Computed values

Compound & Symmetry & Method & Result \\
\hline
Sc4RhPdCu2 & R-3m, no. 166 & r2SCAN meta-GGA & states at the Fermi level per eV per atom of its element (Sc 3d) 0.65; states at the Fermi level per eV per atom of its element (Rh 4d) 0.21; states at the Fermi level per eV per atom of its element (Pd 4d) 0.15; states at the Fermi level per eV per atom of its element (Cu 3d) 0.11 \\
Mg2In3Ga4 & C2/c, no. 15 & r2SCAN meta-GGA & states at the Fermi level per eV per atom of its element (In 5s) 0.11; states at the Fermi level per eV per atom of its element (In 5p) 0.30; states at the Fermi level per eV per atom of its element (Ga 4s) 0.11; states at the Fermi level per eV per atom of its element (Ga 4p) 0.32 \\
Cu2PdSn & Pmmn, no. 59 & r2SCAN meta-GGA & states at the Fermi level per eV per atom of its element (Cu 3d) 0.11; states at the Fermi level per eV per atom of its element (Pd 4d) 0.24; states at the Fermi level per eV per atom of its element (Sn 5s) 0.11; states at the Fermi level per eV per atom of its element (Sn 5p) 0.47 \\
SrCa2Au4 & Immm, no. 71 & r2SCAN meta-GGA & states at the Fermi level per eV per atom of its element (Sr 4d) 0.43; states at the Fermi level per eV per atom of its element (Ca 3d) 0.32; states at the Fermi level per eV per atom of its element (Au 5d) 0.037 \\
MnNi2Zn2 & C2/m & r2SCAN meta-GGA & states at the Fermi level per eV per atom of its element (Mn 3d) 0.30; states at the Fermi level per eV per atom of its element (Ni 3d) 0.49; states at the Fermi level per eV per atom of its element (Zn 3d) 0.009 \\
La2NiGa6 & Fm-3m, no. 225 & r2SCAN meta-GGA & states at the Fermi level per eV per atom of its element (La 5d) 0.46; states at the Fermi level per eV per atom of its element (La 4f) 0.10; states at the Fermi level per eV per atom of its element (Ni 3d) 0.44; states at the Fermi level per eV per atom of its element (Ga 4s) 0.052; states at the Fermi level per eV per atom of its element (Ga 4p) 0.18 \\
CaRuGa4 & Pmma, no. 51 & r2SCAN meta-GGA & states at the Fermi level per eV per atom of its element (Ca 3d) 0.29; states at the Fermi level per eV per atom of its element (Ru 4d) 0.82; states at the Fermi level per eV per atom of its element (Ga 4s) 0.036; states at the Fermi level per eV per atom of its element (Ga 4p) 0.37 \\
Y2ScInN & P4/mmm, no. 123 & r2SCAN meta-GGA & states at the Fermi level per eV per atom of its element (Y 4d) 0.64; states at the Fermi level per eV per atom of its element (Sc 3d) 0.90; states at the Fermi level per eV per atom of its element (In 5s) 0.002; states at the Fermi level per eV per atom of its element (In 5p) 0.013; states at the Fermi level per eV per atom of its element (N 2p) 0.032 \\
NdRh3Si2 & Imma & r2SCAN meta-GGA & states at the Fermi level per eV per atom of its element (Nd 5d) 0.18; states at the Fermi level per eV per atom of its element (Rh 4d) 0.14; states at the Fermi level per eV per atom of its element (Si 3p) 0.11 \\
Fe3Rh2Pt & P4/mmm, no. 123 & r2SCAN meta-GGA & states at the Fermi level per eV per atom of its element (Fe 3d) 0.55; states at the Fermi level per eV per atom of its element (Rh 4d) 0.39; states at the Fermi level per eV per atom of its element (Pt 5d) 0.18 \\
SrRuSn2 & P21/m, no. 11 & r2SCAN meta-GGA & states at the Fermi level per eV per atom of its element (Sr 4d) 0.38; states at the Fermi level per eV per atom of its element (Ru 4d) 0.81; states at the Fermi level per eV per atom of its element (Sn 5s) 0.044; states at the Fermi level per eV per atom of its element (Sn 5p) 0.29 \\
Tl2ThPuSe4 & P2/m, no. 10 & r²SCAN+rVV10 & states at the Fermi level per eV per atom of its element (Tl 6s) 0.001; states at the Fermi level per eV per atom of its element (Tl 6p) 0.017; states at the Fermi level per eV per atom of its element (Th 6d) 0.30; states at the Fermi level per eV per atom of its element (Th 5f) 0.077; states at the Fermi level per eV per atom of its element (Pu 6d) 0.16; states at the Fermi level per eV per atom of its element (Pu 5f) 1.16 \\
Mg5In2 & Ibam, no. 72 & r2SCAN meta-GGA & states at the Fermi level per eV per atom of its element (In 5s) 0.049; states at the Fermi level per eV per atom of its element (In 5p) 0.64 \\
Y8Si3Te4S & R-3m, no. 166 & r²SCAN+rVV10 & states at the Fermi level per eV per atom of its element (Y 4d) 0.45; states at the Fermi level per eV per atom of its element (Si 3p) 0.089; states at the Fermi level per eV per atom of its element (Te 5s) 0.002; states at the Fermi level per eV per atom of its element (Te 5p) 0.066; states at the Fermi level per eV per atom of its element (S 3p) 0.034 \\
Mg2RuIrP2 & Ibam & r2SCAN meta-GGA & states at the Fermi level per eV per atom of its element (Ru 4d) 0.51; states at the Fermi level per eV per atom of its element (Ir 5d) 0.26; states at the Fermi level per eV per atom of its element (P 3p) 0.28 \\
Ba2RhSb & Amm2, no. 38 & r²SCAN+rVV10 & states at the Fermi level per eV per atom of its element (Ba 5d) 0.24; states at the Fermi level per eV per atom of its element (Rh 4d) 0.24; states at the Fermi level per eV per atom of its element (Sb 5s) 0.001; states at the Fermi level per eV per atom of its element (Sb 5p) 0.15 \\
MgHfPd & P4/nmm, no. 129 & r2SCAN meta-GGA & states at the Fermi level per eV per atom of its element (Hf 5d) 0.67; states at the Fermi level per eV per atom of its element (Pd 4d) 0.14 \\
La4SnSb2Te & I-4m2, no. 119 & r²SCAN+rVV10 & states at the Fermi level per eV per atom of its element (La 5d) 0.17; states at the Fermi level per eV per atom of its element (La 4f) 0.031; states at the Fermi level per eV per atom of its element (Sn 5s) 0.001; states at the Fermi level per eV per atom of its element (Sn 5p) 0.32; states at the Fermi level per eV per atom of its element (Sb 5s) 0.001; states at the Fermi level per eV per atom of its element (Sb 5p) 0.071 \\
La2NiIr3Sn4 & P-4m2, no. 115 & r2SCAN meta-GGA & states at the Fermi level per eV per atom of its element (La 5d) 0.69; states at the Fermi level per eV per atom of its element (La 4f) 0.080; states at the Fermi level per eV per atom of its element (Ni 3d) 0.64; states at the Fermi level per eV per atom of its element (Ir 5d) 0.55; states at the Fermi level per eV per atom of its element (Sn 5s) 0.040; states at the Fermi level per eV per atom of its element (Sn 5p) 0.37 \\
YMg2Ir & Cmcm & r2SCAN meta-GGA & states at the Fermi level per eV per atom of its element (Y 4d) 0.85; states at the Fermi level per eV per atom of its element (Ir 5d) 0.45 \\
LaPd6B & R-3m, no. 166 & r2SCAN meta-GGA & states at the Fermi level per eV per atom of its element (La 5d) 0.43; states at the Fermi level per eV per atom of its element (La 4f) 0.030; states at the Fermi level per eV per atom of its element (Pd 4d) 0.18; states at the Fermi level per eV per atom of its element (B 2p) 0.28 \\
ScCu2Au8 & C2/m & r2SCAN meta-GGA & states at the Fermi level per eV per atom of its element (Sc 3d) 0.63; states at the Fermi level per eV per atom of its element (Cu 3d) 0.099; states at the Fermi level per eV per atom of its element (Au 5d) 0.066 \\
NbIr & Pmma, no. 51 & r2SCAN meta-GGA & states at the Fermi level per eV per atom of its element (Nb 4d) 0.93; states at the Fermi level per eV per atom of its element (Ir 5d) 0.42 \\
La6Rh4Pd & I-42m, no. 121 & r2SCAN meta-GGA & states at the Fermi level per eV per atom of its element (La 5d) 0.65; states at the Fermi level per eV per atom of its element (La 4f) 0.063; states at the Fermi level per eV per atom of its element (Rh 4d) 0.16; states at the Fermi level per eV per atom of its element (Pd 4d) 0.11 \\